DFT results

* CrAsSe (space group P213): PBEsol conventional cell volume (12 atoms) 218.8 Å³, volume per atom 18.24 Å³
* Na3DyTm2Te6 (space group C2/m): r2SCAN+rVV10 cell volume V 731.8 Å³, number of formula units Z 2
* Ag2Cu3Al (space group P2/m): r2SCAN cell volume 83.57 Å³, number of formula units Z 1
* AlGaAs2 (space group Cm): PBEsol unit cell volume 184.0 Å³, number of formula units Z 2
* GaAl2Sb3 (space group P3m1): PBE unit cell volume (6 atoms) 181.0 Å³
* barium zirconate (space group I4/mcm): PBEsol unit cell volume 291.8 Å³, number of atoms in the cell 20
* MgHgS2 (space group P-4m2): LDA unit cell volume 92.64 Å³, number of formula units Z 1
* CdZnSSe (space group P63mc): WC unit cell volume 188.5 Å³, number of formula units Z 2
* Cs2SnBr2Cl2I2 (space group Fmmm): PET-OMAD-S (machine-learned potential) conventional cell volume (36 atoms) 1317 Å³, volume per atom 36.57 Å³
* gold(III) phosphate (space group C2/c): HSE06 conventional cell volume (24 atoms) 352.1 Å³, volume per atom 14.67 Å³
* ordered In0.5Ga0.5P0.25Sb0.75 (space group P4mm): PET-OMAD-S (machine-learned potential) (remark: doubtful: the cells may differ in a second way, such as a distortion that only some of them made, so their differences needn't come from the stated change) conventional cell volume (8 atoms) 198.7 Å³
* Os2O2Br5 (space group Cmmm): r2SCAN+rVV10 unit cell volume 430.9 Å³, number of formula units Z 2
* lutetium phosphate (space group P4/nbm): r2SCAN cell volume (12 atoms) 125.3 Å³
* ScVSi2 (space group Pmn21): PET-MAD-S 1.6+D3(BJ) (machine-learned potential) unit-cell volume (Z = 2) 119.5 Å³, volume per atom 14.94 Å³
* YScN2 (space group P3m1): PBEsol volume of the unit cell (12 atoms) 152.5 Å³, volume per atom 12.71 Å³
* Na2AgAsO4 (space group Pmn21): r2SCAN volume of the unit cell 236.3 Å³, number of formula units Z 2
* Ag2MnAlTe4 (space group I-4): r2SCAN+rVV10 volume of the conventional unit cell (Z = 2) 485.0 Å³
* BaBOF3 (space group Cc): r2SCAN cell volume (Z = 8) 610.6 Å³
* Cu3Co4O7 (space group P3m1): r2SCAN+U volume of the conventional unit cell (14 atoms) 141.5 Å³
* LaCrTeO6 (space group P-31c): r2SCAN+U unit cell volume (Z = 2) 241.6 Å³
* TiCrC2 (space group R-3m): LDA (remark: doubtful) unit-cell volume (hexagonal axes) 104.6 Å³, number of formula units Z 3
* TiVC (space group R3m): PBE unit cell volume (hexagonal axes, 9 atoms) 108.8 Å³
* AuGaGeTe3Se (space group P1): PBE cell volume V 213.5 Å³, number of formula units Z 1, volume per atom 30.50 Å³
* Nb4B3C2 (space group Cmcm): r2SCAN unit cell volume 383.0 Å³, number of atoms in the cell 36
* NbNi4Al5 (space group P4/mmm): r2SCAN unit cell volume (10 atoms) 127.0 Å³
* chalcopyrite TlCuSe2: PBE0 unit cell volume 410.9 Å³, number of atoms in the cell 16, volume per atom 25.68 Å³
* IrHf2VO8 (space group Cmm2): MACE-MPA-0 (machine-learned potential) conventional cell volume 282.7 Å³, number of formula units Z 2
* LaYSe2S (space group P21/m): r2SCAN unit-cell volume 808.2 Å³, number of atoms in the cell 30, volume per atom 26.94 Å³
* Sc2SeO (space group R-3m): SOGGA cell volume V (hexagonal axes, Z = 3) 177.8 Å³, volume per atom 14.82 Å³
* CuInAl3GaO8 (space group R3m): PET-MAD-S 1.6 (machine-learned potential) unit cell volume (hexagonal axes, Z = 3) 426.0 Å³
* MoCoNi2 (space group F-43m): PBEsol cell volume V (Z = 4) 184.4 Å³
* RuIr2Zn (space group Cmcm): PBE cell volume 228.3 Å³, number of formula units Z 4